r2SCAN+rVV10 with HSE06 band edges run on phosphorene on HfS2 finished: barrier height for electrons going from HfS2 to phosphorene = 0.948 eV
r2SCAN+rVV10 with HSE06 band edges run on HfSe2/Mo0.5W0.5Te2 bilayer finished: barrier height for electrons going from Mo0.5W0.5Te2 to HfSe2 = -1.03 eV
r2SCAN+rVV10 with HSE06 band edges run on Ca(OH)2 on HfS2 finished: barrier height for electrons going from HfS2 to Ca(OH)2 = 3.82 eV
r2SCAN+rVV10 with HSE06 band edges run on SnS2/PtSSe bilayer finished: barrier height for electrons going from PtSSe to SnS2 = -1.039 eV
r2SCAN+rVV10 with HSE06 band edges run on BiOI/TeO2 bilayer finished: barrier height for electrons going from TeO2 to BiOI = -1.84 eV
r2SCAN+rVV10 with HSE06 band edges run on MoSi2N4/Mo0.75W0.25Te2 bilayer finished: barrier height for electrons going from Mo0.75W0.25Te2 to MoSi2N4 = 0.0284 eV
r2SCAN+rVV10 with HSE06 band edges run on YOI/SnS bilayer finished: barrier height for electrons going from SnS to YOI = 0.475 eV
r2SCAN+rVV10 with HSE06 band edges run on PdSe2/PtSe2 bilayer finished: barrier height for electrons going from PtSe2 to PdSe2 = 0.371 eV
r2SCAN+rVV10 with HSE06 band edges run on TiNBr/Mo0.75W0.25S2 bilayer finished: barrier height for electrons going from Mo0.75W0.25S2 to TiNBr = -1.27 eV
r2SCAN+rVV10 with HSE06 band edges run on PtS2/Mo0.75W0.25Te2 bilayer finished: barrier height for electrons going from Mo0.75W0.25Te2 to PtS2 = -0.494 eV
r2SCAN+rVV10 with HSE06 band edges run on SrFI/MoSi2N4 bilayer finished: barrier height for electrons going from MoSi2N4 to SrFI = 1.79 eV
r2SCAN+rVV10 with HSE06 band edges run on SnSe/PtSe2 bilayer finished: barrier height for electrons going from PtSe2 to SnSe = 0.642 eV